Simulation summary

With HSE, we obtain for a (110)-oriented orthorhombic YPtGa4 surface (Cmcm, No. 63) (8.1 Å thick film) (remark: doubtful: it includes the strain energy of another functional's geometry) a surface energy of 1.27 J/m². Calculations on tetragonal LaTa2Si2C (P4/mmm, No. 123) with r2SCAN+rVV10 yield a density of states within about 0.2 eV of the Fermi level of 0.523 states/eV per atom. Calculations on orthorhombic ordered LiAlSe0.5S1.5 (Amm2, No. 38) (P1 ordering, 50% unlike pairs) with r²SCAN yield a formation energy of -1.30 eV per atom. Calculations on rhombohedral BiRuF6 (R-3, No. 148) with HSE yield a sizes of the largest moments within atomic spheres (Ru) of 0.67 μB. With PBEsol+D3(BJ), we obtain for In6GaAlN8 (P3m1) (+2.4% biaxial strain in the (0001) plane, other dimensions held) a calculated smallest direct gap of 0.249 eV. Calculations on a (100)-oriented orthorhombic ordered BaSe0.8Te0.2 surface (Immm, No. 71) (7.0 Å thick film) with HSE yield a surface electron affinity of 2.21 eV. Calculations on HfTiFe3P2 (R3m) with MACE-MPA-0 (machine-learned potential) yield a volume of 12.6 Å³ per atom. With r2SCAN+rVV10, we obtain for SnZnS2 (R3m) (+1.5% biaxial strain in the (0001) plane) a lattice constant a of 3.863 Å, a lattice constant c of 22.99 Å, a density of 4.162 g/cm³, a mean distance to the nearest neighbour of 2.436 Å, a shortest distance from S to its first shell of neighbours of 2.263 Å and a longest distance from S to its first shell of neighbours of 2.609 Å. With r²SCAN, we obtain for the (110) surface of Na2LiBe2F7 (P-421m) (ending in Na over 2 F, from the bulk band edges) a surface ionization energy of 8.82 eV. With r2SCAN+rVV10, we obtain for trigonal TlAgCeCl6 (P-31c, No. 163) an electron density of states mass of 42 m_e, an effective density of conduction states at 300 K of 6.9e+21 per cm³, a distance to the next conduction band of 0.00 eV, a hole mass of 2.2 m_e, a hole density of states mass of 3.2 m_e and an effective density of valence states at 300 K of 1.4e+20 per cm³. With r2SCAN+rVV10, we obtain for GaGeSe3 (P-31m) a mean Bader basin volume (Ga) of 12.8 Å³, a mean Bader basin volume (Ge) of 16.4 Å³ and a mean Bader basin volume (Se) of 29.9 Å³. Calculations on triclinic BaCuP2O7 (P-1, No. 2) with r²SCAN yield a field gradient Vzz (Ba) of -8.86 ×10²¹ V/m², a field gradient's asymmetry (Ba) of 0.29, a quadrupole coupling size (Ba) of 50.6 MHz, a highest NQR line (Ba) of 25.6 MHz, a field gradient Vzz (Cu) of -15.8 ×10²¹ V/m² and a field gradient's asymmetry (Cu) of 0.06. With r²SCAN, we obtain for cubic Mo6AlSi (Pm-3, No. 200) a nearest neighbours (Mo–Mo) of 2.44 Å, a nearest neighbours (Mo–Si) of 2.74 Å and a nearest neighbours (Mo–Al) of 2.75 Å. Calculations on electrons in the conduction band of orthorhombic LiB13C2 (Imma, No. 74) with r2SCAN + spin-orbit coupling yield a Seebeck coefficient at 300 K (doping 1e+18 per cm³) of -567 μV/K, a Seebeck coefficient at 300 K (doping 1e+19 per cm³) of -370 μV/K, a Seebeck coefficient at 300 K (doping 1e+20 per cm³) of -183 μV/K and a Seebeck coefficient at 300 K (doping 1e+21 per cm³) of -61 μV/K. With r2SCAN + spin-orbit coupling, we obtain for orthorhombic CoIr5Ga6 (Cmmm, No. 65) an orbital moments (spins along c, Co) of 0.027 μB. With SevenNet-l3i5 (machine-learned potential), we obtain for Li2CdSiSe2STe (Cm) (+2.4% biaxial strain in the (001) plane, other dimensions held) an energy relative to the unstrained cell of 6.481 meV/atom and a mean in-plane stress, positive in tension of 1.633 GPa. With GGA-PBEsol, we obtain for W5Cu (Cmmm) a lowest optical phonon at the zone centre (negative if imaginary) of 73.91 cm⁻¹. With r²SCAN, we obtain for Sr3Ni2As4 (C2/m) a calculated band gap of 0.00 eV. With r2SCAN+rVV10, we obtain for monoclinic Al3Si4Sb3 (C2, No. 5) a density of 3.66 g/cm³, an energy above competing phases of 127 meV/atom and a cohesive energy of 3.90 eV/atom. Calculations on rhombohedral MoPd3 (R-3m, No. 166) (+2.25% [1-100]/[11-20] shear strain) with SevenNet-l3i5 (machine-learned potential) yield a lowest optical phonon at the zone centre (negative if imaginary) of 56.33 cm⁻¹. Calculations on the O_{i} defect in hexagonal InAlO3 (P63/mmc, No. 194) with r2SCAN with HSE06 band edges (remark: further charges may be stable) yield a unpaired electrons (charge 0) of 0.00, a unpaired electrons (charge -1) of 1 and a unpaired electrons (charge -2) of 0.00. With HSE06 + spin-orbit coupling, we obtain for the ZnTe0.25Se0.75/ZnSe interface, (001) orientation, at the in-plane lattice constant of ZnSe an electron barrier from the first layer into the second of -0.071 eV, a hole barrier from the first layer into the second of 0.463 eV, a calculated first layer's gap of 1.931 eV and a calculated second layer's gap of 2.323 eV. With HSE, we obtain for Se on Si's site in GeSiSe3 (C2/m) (remark: further charges may be stable) a transition level above valence band (0/-1) of 0.43 eV, a transition level below conduction band (0/-1) of 1.11 eV, a transition level above valence band (-1/-2) of 0.66 eV and a transition level below conduction band (-1/-2) of 0.89 eV. With GGA-PBEsol, we obtain for trigonal BeCd3SeTe3 (P3m1, No. 156) an elastic Debye temperature of 184.0 K.